Simulation summary

## BaZnIn4 (#63)
PET-OMAD-S (machine-learned potential) results
unit cell volume: 622.7 Å³
number of atoms in the cell: 24

## Zr3V (#63)
PBEsol results
cell volume: 319.1 Å³
number of atoms in the cell: 16

## Li3Tl2 (R-3m)
r2SCAN results
unit cell volume (hexagonal axes): 294.8 Å³
number of atoms in the cell: 15

## L10 NiPd
PBEsol results
unit cell volume: 25.22 Å³
number of formula units Z: 1

## HfZrCl8 (#3)
PBE+D3(BJ) results
cell volume: 274.8 Å³
number of formula units Z: 1

## MgIrRhAl (F-43m)
PET-OMat-S (machine-learned potential) results
unit cell volume: 227.3 Å³
number of atoms in the cell: 16

## GeSSe (P3m1)
rVV10 results
volume of the conventional unit cell (9 atoms): 198.6 Å³
volume per atom: 22.07 Å³

## Cs2ReCl6 (cesium hexachlororhenate) (#225)
RPBE results
cell volume: 1296 Å³
number of formula units Z: 4

## cubic perovskite yttrium orthoaluminate
PBEsol results
cell volume V (Z = 1): 49.54 Å³
volume per atom: 9.907 Å³

## Rb2U2SnTe6 (#12)
r2SCAN+rVV10 results
cell volume V: 893.4 Å³
number of atoms in the cell: 22

## Pb4STe3 (#6)
SevenNet-l3i5 (machine-learned potential) results
cell volume: 270.3 Å³
number of formula units Z: 1

## Mn2C (I4/mcm)
PBEsol results
unit-cell volume: 99.30 Å³
number of atoms in the cell: 12
volume per atom: 8.275 Å³

## MnVB6 (#8)
HSEsol results
unit cell volume: 118.6 Å³
number of formula units Z: 2

## CsCu2As (#227)
r2SCAN+rVV10 results
unit cell volume (Z = 8): 1080 Å³

## Hf2Ti2CN (#65)
PET-OMAD-S (machine-learned potential) results
conventional cell volume: 167.4 Å³
number of atoms in the cell: 12
volume per atom: 13.95 Å³

## VGa3 (Pm-3n)
r2SCAN+rVV10 results
remark: not the ground state; doubtful
conventional cell volume: 126.9 Å³
number of formula units Z: 2
volume per atom: 15.87 Å³